r2SCAN+rVV10 run on Rb3NdHo2Te6 (space group C2/m, monoclinic) (remark: 4f levels left out) finished: E_hull = 3 meV atom⁻¹, calculated density = 5.57 g/cm^3
r2SCAN+rVV10 run on Rb3YU2Te6 (space group C2/m, monoclinic) finished: E_hull = 1 meV atom⁻¹, atomization energy per atom = 4.21 eV/atom, calculated density = 5.72 g/cm^3, SOC-corrected formation energy = -1.352 eV/atom
r2SCAN+rVV10 run on Cs2OsBr2Cl4 (space group I4/mmm) finished: E_hull = 1 meV atom⁻¹, atomization energy per atom = 3.46 eV/atom, calculated density = 4.61 g/cm^3, SOC-corrected formation energy = -1.425 eV/atom
r2SCAN+rVV10 run on Rb2Hg2PdBr2Cl6 (space group C2/m, monoclinic) finished: E_hull = 0.0 meV atom⁻¹, atomization energy per atom = 2.66 eV/atom, calculated density = 4.82 g/cm^3, SOC-corrected formation energy = -1.241 eV/atom
r2SCAN+rVV10 run on K2CeI4Cl2 (space group C2/m, monoclinic) finished: E_hull = 77 meV atom⁻¹, atomization energy per atom = 3.38 eV/atom, calculated density = 3.83 g/cm^3, SOC-corrected formation energy = -1.747 eV/atom
r2SCAN+rVV10 run on C18H13NO2 (space group P-1, triclinic) finished: E_hull = 215 meV atom⁻¹, atomization energy per atom = 5.36 eV/atom, calculated density = 1.45 g/cm^3
r2SCAN meta-GGA run on NaLi2NpS4 (space group I-4m2, tetragonal) finished: E_hull = 91 meV atom⁻¹, atomization energy per atom = 4.04 eV/atom, calculated density = 4.19 g/cm^3, SOC-corrected formation energy = -1.491 eV/atom
r2SCAN meta-GGA run on Ca3Ga2N4 (space group C2/c, monoclinic) finished: E_hull = 0.0 meV atom⁻¹, atomization energy per atom = 4.39 eV/atom, calculated density = 4.27 g/cm^3; vs experimental value: density = 4.211 g/cm³ (α, monoclinic, X-ray density)
r2SCAN+U run on Tl2InUI6 (space group R3, rhombohedral) finished: E_hull = 40 meV atom⁻¹, calculated density = 5.22 g/cm^3
r2SCAN+U+rVV10 run on InTiVI6 (space group C2, monoclinic) finished: E_hull = 56 meV atom⁻¹, calculated density = 4.77 g/cm^3, SOC-corrected formation energy = -0.721 eV/atom
r2SCAN+rVV10 run on C16H15N3S2 (space group P-1, triclinic) finished: E_hull = 234 meV atom⁻¹, atomization energy per atom = 4.94 eV/atom, calculated density = 1.43 g/cm^3
r2SCAN meta-GGA run on Cs2PrNpO6 (space group Fm-3m, cubic) (remark: 4f levels left out) finished: E_hull = 48 meV atom⁻¹, calculated density = 6.89 g/cm^3
r2SCAN+U run on GdBi3Cr4O12 (space group Pm, monoclinic) finished: E_hull = 17 meV atom⁻¹, calculated density = 8.51 g/cm^3, SOC-corrected formation energy = -2.105 eV/atom
r2SCAN+rVV10 run on CsSmS2 (space group R-3m) (remark: 4f levels left out) finished: E_hull = 0.0 meV atom⁻¹, calculated density = 4.82 g/cm^3
r2SCAN+rVV10 run on PuH2Br (space group R-3m, rhombohedral) finished: E_hull = 0.0 meV atom⁻¹, atomization energy per atom = 3.54 eV/atom, calculated density = 8.17 g/cm^3, SOC-corrected formation energy = -1.039 eV/atom
r2SCAN+rVV10 run on C38H24Co2N6O10 (space group P-1, triclinic) finished: E_hull = 208 meV atom⁻¹, atomization energy per atom = 5.45 eV/atom, calculated density = 1.80 g/cm^3